Calculated properties

According to anisotropic Eliashberg theory in r2SCAN, HfTi2TaN4 (space group P-3m1, trigonal) has an anisotropic Migdal–Eliashberg critical temperature T_c calculated with r²SCAN of 3.9 K.